Simulation summary

Ba4BiInO8 (space group Cmmm) was studied in r2SCAN, where its magnetic moment equals 0.00 μB/formula unit.
Pd2Si (space group P-62m) was studied in r2SCAN, where its total spin moment per formula unit equals 0.00 μB.
Rh2CoSi (space group I4/mmm) was studied in PBEsol (remark: another spin order may be lower), where its total spin moment equals 2.08 μB/formula unit.
Li4CePu3S8 (space group R-3m) was studied in r2SCAN, where its total magnetic moment per formula unit equals 0.00 Bohr magnetons.
NaMnO2 (space group P-1) was studied in TASK, where its total magnetic moment per formula unit equals 0.00 Bohr magnetons.
Within r2SCAN, LaGdO3 (space group P2/c) (remark: another spin order may be lower) is found to have a magnetic moment per formula unit of 7.0 μB.
Within r2SCAN, CeHf7O16 (space group P-1) is found to have a magnetic moment of 0.00 μB per formula unit.
Within PBEsol+U+SOC, EuRuIrGe2 (space group F222) (remark: another spin order may be lower) is found to have a net moment of 6.98 μB/formula unit.
NiGa (space group P6/mmm) was studied in r2SCAN, where its total magnetic moment per formula unit equals 0.00 μB.
Within r2SCAN+rVV10, BiAlBr6 (space group P-1) is found to have a net magnetic moment of 0.00 μB per formula unit.
Within r2SCAN+rVV10, Ag2OsCl4F2 (space group C2/m) is found to have a total magnetic moment of 0.00 μB/formula unit.
Pb2MoO4F2 (space group Aea2) was studied in r2SCAN+rVV10, where its total magnetic moment equals 0.00 μB per formula unit.
Nb2C (space group Pnma) was studied in r2SCAN, where its net magnetic moment equals 0.00 μB per formula unit.
MnFeCoSi (space group F-43m) was studied in PBE, where its magnetic moment equals 4.0 μB per formula unit.
Cr2ZrTiN4 (space group Pmm2) was studied in rSCAN (remark: doubtful; another spin order may be lower), where its net magnetic moment equals 4.34 μB per formula unit.
Within r2SCAN+rVV10, BiCuO2 (space group R-3m) is found to have a magnetic moment per formula unit of 0.00 μB.
NdTe (space group Fm-3m) was studied in r2SCAN+rVV10 (remark: 4f moments left out), where its total magnetic moment equals 0.00 μB/formula unit.
Within r2SCAN, Mn2Al2O7 (space group P-1) is found to have a total spin moment of 0.00 μB per formula unit.
Within r2SCAN, EuPtH3 (space group Pm-3m) (remark: the magnetic order is undecided) is found to have a total magnetic moment per formula unit of 6.96 Bohr magnetons.
Sr3RuO6 (space group C2/m) was studied in HSE06 (remark: another spin order may be lower), where its net moment equals 2.0 μB/formula unit.
Within r2SCAN, AgS2O7 (space group C2/c) (remark: the magnetic order is undecided) is found to have a total magnetic moment per formula unit of 1.0 μB.
Cd2Mn3O8 (space group C2/m) was studied in LDA, where its net magnetic moment equals 9.00 μB per formula unit.
Rb2CuPdF6 (space group I4/mmm) was studied in r2SCAN+U, where its total spin moment equals 0.00 μB per formula unit.
Within r2SCAN, Y7Rh3 (space group P63mc) is found to have a magnetic moment of 0.31 μB/formula unit.
NiGeAs2O6 (space group R3) was studied in r2SCAN+rVV10, where its net moment per formula unit equals 0.00 μB.
Within r2SCAN, Li3Ag5Si4P8 (space group P2) is found to have a net moment of 0.00 μB/formula unit.
B35 CoSn was studied in r2SCAN, where its total spin moment per formula unit equals 0.00 μB.
Within r2SCAN, ThBe13 (space group Fm-3c) is found to have a total magnetic moment per formula unit of 0.00 μB.
Within r2SCAN, Pb3TiO5 (space group P21) is found to have a net magnetic moment of 0.00 μB per formula unit.
Within r2SCAN, Bi3O3(OH)F2 (space group P1) is found to have a magnetic moment per formula unit of 0.00 μB.
Within r2SCAN+U, InGa7Ti8F48 (space group P-1) (remark: the magnetic order is undecided) is found to have a total spin moment of 8.00 μB per formula unit.
Within r2SCAN+U, TlNiPdF5 (space group Imma) is found to have a magnetic moment per formula unit of 0.00 μB.